Simulation summary

Rb1 Te2 V1 (C2/c) | r²SCAN+rVV10 | total spin moment per formula unit: 2.0 μB
Ca3F7 (C2/m) | r2SCAN | total magnetic moment per formula unit: 1.0 μB
double perovskite Ba2CoMoO6 | r²SCAN+U | total magnetic moment per formula unit: 0.00 μB
wolframite-type NiWO4 | r²SCAN+rVV10 (remark: in its own antiferromagnetic order) | magnetic moment: 0.00 μB/formula unit
Al1 N1 Y3 (Pm-3m) | r2SCAN | total magnetic moment: 0.00 μB per formula unit
CaTi2Al20 (Fd-3m) | r2SCAN | net magnetic moment: 0.00 μB per formula unit
Br6 Pu2 Y1 (C2/m) | r²SCAN+rVV10 | total magnetic moment per formula unit: 12.29 μB
Y16Bi15CoO48 (P1) | r2SCAN (remark: the magnetic order is undecided) | net moment: 4.0 μB/formula unit